DFT results

crystal; space group; functional; remark; result
C8H4O4Sn; C2; r2SCAN+rVV10 and r2SCAN; -; "elastic modulus c11 61.3 GPa; elastic modulus c12 10.6 GPa; elastic modulus c13 12.0 GPa; elastic modulus c22 20.1 GPa; elastic modulus c23 12.4 GPa; elastic modulus c33 18.5 GPa"
HfSn; P213; r²SCAN; elastically unstable; "elastic modulus c11 189 GPa; elastic modulus c12 67.4 GPa; elastic modulus c44 -5.1 GPa"
Al2Fe3B2; No. 10; r²SCAN; -; elastic modulus c46 5.1 GPa
Bi4Pd5; No. 12; r²SCAN; -; "elastic modulus c11 135 GPa; elastic modulus c12 97.8 GPa; elastic modulus c13 99.0 GPa; elastic modulus c22 119 GPa; elastic modulus c23 100 GPa; elastic modulus c33 121 GPa"
ZrMnRbF7; No. 63; r2SCAN+U; -; "elastic modulus c11 153 GPa; elastic modulus c12 43.1 GPa; elastic modulus c13 32.1 GPa; elastic modulus c22 92.1 GPa; elastic modulus c23 32.7 GPa; elastic modulus c33 158 GPa"
thenardite-type cadmium orthosilicate; -; r²SCAN; -; "elastic modulus c11 196 GPa; elastic modulus c12 70.1 GPa; elastic modulus c13 136 GPa; elastic modulus c22 167 GPa; elastic modulus c23 83.3 GPa; elastic modulus c33 288 GPa"
Ag5PdCa6; No. 65; r²SCAN; -; "elastic modulus c11 65.7 GPa; elastic modulus c12 26.2 GPa; elastic modulus c13 34.3 GPa; elastic modulus c22 68.2 GPa; elastic modulus c23 33.8 GPa; elastic modulus c33 59.8 GPa"
Sr2ZnTe2F2; P-4m2; r²SCAN; -; "elastic modulus c11 103 GPa; elastic modulus c12 20.6 GPa; elastic modulus c13 35.8 GPa; elastic modulus c33 64.3 GPa; elastic modulus c44 30.7 GPa; elastic modulus c66 21.5 GPa"